Simulation summary

Task: estimate the DFT (r2SCAN) result for Ca2ZrPt3Si4 [P-4m2, No. 115].
Answer: states at the Fermi level 0.34 per eV per atom

Task: estimate the DFT (r2SCAN) result for Y4PdIn3 [P4/mmm, No. 123].
Answer: states at the Fermi level 0.50 per eV per atom